hybrid DFT (HSE06) gives MnFePdNi5 (Amm2) a volume of the unit cell (Z = 2) of 192.5 Å³.
Hartree-Fock gives InGa3Al2N6 (C222, No. 21) a volume of the unit cell of 280.0 Å³, a number of atoms in the cell of 24 and a volume per atom of 11.66 Å³.
MACE-MPA-0 (machine-learned potential) gives TiN (P63/mmc, No. 194) a unit cell volume (4 atoms) of 37.71 Å³.
DFT (PBEsol) predicts that LaIn2 (Fd-3m) has a unit cell volume of 630.6 Å³ and a number of formula units Z of 8.
revPBE gives Sm4GaSbS9 (Aea2, No. 41) a unit cell volume of 2879 Å³, a number of formula units Z of 8 and a volume per atom of 23.99 Å³.
SCAN+rVV10 predicts that Cs2ClBr (P4/mmm, No. 123) has a unit cell volume of 177.9 Å³ and a number of formula units Z of 1.
MS0 gives ZrTe2 (P21/m, No. 11) a cell volume V of 175.9 Å³ and a number of formula units Z of 2.
PBE+D3(BJ) gives GaS (P-6m2, No. 187) a volume of the conventional unit cell (Z = 4) of 173.4 Å³.
MACE-MPA-0 (machine-learned potential) predicts that Mo3Ru (Fm-3m, No. 225) has a unit cell volume of 243.0 Å³ and a number of formula units Z of 4.
vdW-DF2 gives CsK2I3 (P-3m1, No. 164) a cell volume V of 303.9 Å³, a number of atoms in the cell of 6 and a volume per atom of 50.65 Å³.
r2SCAN+rVV10 gives CsC8Te (P-1) a volume of the unit cell of 694.0 Å³ and a number of atoms in the cell of 40.
Stillinger-Weber (force field) predicts that HgZn4Se2Te3 (R3m, No. 160) has a conventional cell volume (hexagonal axes, 30 atoms) of 806.5 Å³.
DFT (r2SCAN) predicts that CaLaAuGa (P-43m, No. 215) has a volume of the unit cell (Z = 4) of 410.6 Å³.
r2SCAN+rVV10 predicts that Sn(SO4)I2 (P4/nmm, No. 129) has a unit-cell volume of 409.1 Å³, a number of formula units Z of 2 and a volume per atom of 25.57 Å³.
DFT (r2SCAN) predicts that MgIn4 (P4/mmm) has a cell volume V (Z = 4) of 493.8 Å³ and a volume per atom of 24.69 Å³.
r2SCAN+rVV10 gives Zn2Te (Fm-3m, No. 225) a unit cell volume of 296.5 Å³ and a number of formula units Z of 4.
r2SCAN+rVV10 predicts that Na3Ra2BaP3 (P63/mcm, No. 193) has a cell volume of 530.3 Å³ and a number of atoms in the cell of 18.
DFT (r2SCAN) predicts that LiOCN (R3m, No. 160) has a volume of the unit cell (hexagonal axes, Z = 3) of 129.4 Å³.
DFT (r2SCAN) gives Zr5MnSb2 (I4/mcm, No. 140) a cell volume of 689.3 Å³, a number of atoms in the cell of 32 and a volume per atom of 21.54 Å³.
MACE-MPA-0+D3(BJ) (machine-learned potential) predicts that LiBiZr2O6 (P4/mmm, No. 123) has a unit cell volume of 141.7 Å³, a number of formula units Z of 1 and a volume per atom of 14.17 Å³.
DFT (r2SCAN) predicts that NaTiF5 (I212121) has a cell volume (28 atoms) of 475.4 Å³ and a volume per atom of 16.98 Å³.
DFT (PBEsol) gives delta-WN a unit cell volume (2 atoms) of 20.20 Å³ and a volume per atom of 10.10 Å³.
r2SCAN+rVV10 predicts that C10H8N2O4 (C2/c, No. 15) has a cell volume V (Z = 4) of 867.8 Å³.
DFT (PBEsol) gives MgTiPt6 (P4/mmm, No. 123) a cell volume V (8 atoms) of 118.7 Å³.
PET-OMat-S (machine-learned potential) gives Co2Ni3Si10 (Immm) a cell volume (Z = 2) of 390.3 Å³.
hybrid DFT (HSE06) gives MgHgZn2TeSe3 (Cm, No. 8) a unit cell volume (16 atoms) of 429.4 Å³.
DFT (PBEsol) predicts that WTaSiGe3 (C2) has a conventional cell volume (Z = 2) of 181.4 Å³ and a volume per atom of 15.12 Å³.
PBEsol+D3(BJ) predicts that BAl2P2As (I-4m2) has a cell volume of 211.0 Å³ and a number of atoms in the cell of 12.
DFT (r2SCAN) predicts that LiBe4AlN4 (C2/m, No. 12) has a volume of the conventional unit cell of 561.6 Å³ and a number of atoms in the cell of 80.
DFT (PBEsol) gives ZrCrPt6 (P4/mmm, No. 123) a unit-cell volume of 121.8 Å³ and a number of formula units Z of 1.
HISS gives Mg3VO4 (P2/c, No. 13) a cell volume V (16 atoms) of 150.4 Å³.
DFT (r2SCAN) gives Ba4Nb6O13 (P4mm) a cell volume of 337.2 Å³, a number of formula units Z of 1 and a volume per atom of 14.66 Å³.